At the r2SCAN+rVV10 level, a (100)-oriented La4AsSe3 surface (space group I4/mmm) (outermost layer La4AsSe3, subsurface La4AsSe3) shows a scalar surface stress ½ Tr f (positive if tensile) of 1.0 N/m.
At the r²SCAN level, NiGa2 (space group I4/mmm) shows a total e–ph coupling constant of 0.39, a Σλ_ν/λ for the three lowest phonon branches (ν = 1–3) of 31 %, a superconducting critical temperature Tc of 0.24 K, a Tc (anisotropic) of 0.36 K, a McMillan Tc of 0.27 K and a Tc^AD of 0.28 K.
According to GGA-PBEsol, KS (space group Immm) (remark: doubtful: it relaxed to a cell whose proportions differ from the given one's by over 8%) has an εs of 5.2.
At the r²SCAN level, YCuAs2 (space group P4/nmm) shows a calculated energy gap of 0.00 eV.
At the r2SCAN+rVV10 level, cubic PbSe(100) covered by bcc Cr(100) shows a shortest interfacial contact distance of 2.58 angstrom.
At the r2SCAN+rVV10 level, amorphous Sn0.63Ga0.22Zn0.15O1.74 (remark: a learned potential made the glass; this method failed its lab check; its conductivities tend to be low) shows a thermal conductivity (Allen-Feldman, 300 K) of 0.831 W m-1 K-1 and a coefficient of thermal diffusivity at 300 K of 0.328 mm²/s.
At the r²SCAN level, La2CoRuSi2 (space group P-4m2) shows an average interband dielectric loss factor ε″ over the 800–2500 nm band of 27.
According to r²SCAN, the (10-10) surface of HfZrZn6 (space group P-6m2) (ending in 2 Zn over Zn and Zr) has a WF of 4.39 eV.
According to GGA-PBEsol, HfRuRhIn (space group P-43m) (+3% biaxial strain in the (111) plane, other dimensions held) has an energy difference ΔE with respect to the unstrained lattice of 39.16 meV atom⁻¹ and a mean in-plane normal stress in the tension-positive convention of 12.18 GPa.
At the r²SCAN level, SrIrF6 (space group Fm-3m) shows a ρ_calc of 4.00 g/cm3.
At the r2SCAN+rVV10 level, CuAsTeSe (space group R3m) shows a basal-plane hole effective mass of 0.35 m_0 and an effective hole mass along the crystallographic c axis of 0.56 m_0.
At the r²SCAN level, Y3Ag3Zn8 (space group Immm) (remark: metallic, and in good metals electrons carry most of the heat) shows a K/G of 2.40, a vl of 4.32 km s⁻¹, a shear sound velocity of 2.24 km s⁻¹, a Debye sound velocity vD of 2.50 km s⁻¹, a TD of 283 K and a κ_min of 0.71 W m-1 K-1.